Simulation summary

Crystal	Symmetry	System	Method	Remark	Result
tetragonal NdP2Ru2	No. 139	-	r²SCAN	-	energy of formation -1.1 eV/atom
F-43m BP(100) on Pnma GeS(100)	-	-	r²SCAN+rVV10	-	work of separation 2.11 J/m²; shortest distance across 1.83 Å; interface dipole 0.323 eV
tetragonal GeNiRh4Zn2	No. 123	-	r²SCAN	-	site moments (Ni) 1.19 μB; site moments (Rh) 0.33 μB
tetragonal Ir6MoTa	No. 123	-	r²SCAN	-	plasma frequency 5.45 eV; rms Fermi velocity 6.02 ×10⁵ m/s; resistivity times mean free path 11.0 ×10⁻¹⁶ Ω m²; lowest plasma frequency 5.32 eV; highest plasma frequency 5.51 eV; resistivity times mean free path along best axis 10.8 ×10⁻¹⁶ Ω m²
hexagonal AmCO5Rb	No. 194	neutral vacant oxygen site (3-fold site), 48-atom supercell	N12	doubtful	density of states within about 0.4 eV of the Fermi level 0.441 states/eV per atom; spin polarisation near the Fermi level 100 %
tetragonal Al2CoCu2Hf2Pd	No. 115	-	r²SCAN	-	energy of formation -0.5 eV/atom
stibnite antimony trisulfide	No. 62	-	r²SCAN+rVV10	-	electron mass (along b) 0.18 m_e; electron mass (along c) 1.1 m_e; electron mass (along a) 6.2 m_e
orthorhombic C4NiTi6	No. 63	-	r²SCAN	-	computed band gap 0.0 eV
Lu2MgTaO5N	P21	-	r²SCANh	-	computed least direct gap 5.06 eV; computed band gap with spin-orbit coupling 4.95 eV; energy above competing phases 53 meV/atom
monoclinic CrO9Sn2Sr3	No. 12	-	r²SCAN+U and HSE06	has imaginary modes	electronic permittivity 4.36; refractive index 2.09; birefringence 0.097; reflectance below the gap 0.124; electronic polarisability 23.9 Å³ per formula unit; highest polar longitudinal frequency 842 cm-1
hexagonal nickel nitride(11-20) slab	-	11.4-Å-thick slab	r²SCAN+rVV10	-	density of states within about 0.2 eV of the Fermi level 0.651 states/eV per atom
In6Mo7N14	P63/m	-	r²SCAN	-	energy of formation -0.2 eV/atom
cubic AuNiSn	No. 216	-	AM05	-	density of states within about 0.2 eV of the Fermi level 0.676 states/eV per atom; mean Fermi velocity 6.573 10⁵ m/s
orthorhombic DyMn2O5	No. 55	-	r²SCAN+U	4f levels left out; 4f moments left out	gap slope with pressure 6.6 meV/GPa; computed gap slope with log volume -1.13 eV; computed least direct gap slope with log volume -1.05 eV; log moment slope with log volume 0.29; hydrostatic bulk modulus 172 GPa
orthorhombic Bi4O4Se3	No. 38	-	the Wannier-Mott model (on r²SCAN's masses and permittivity)	-	binding energy of the exciton by the Wannier-Mott model 0.0351 eV; radius of the exciton by the Wannier-Mott model 18.6 Å
clinopyroxene CrGe2NaO6	-	-	r²SCAN+U and HSE06	-	static permittivity 8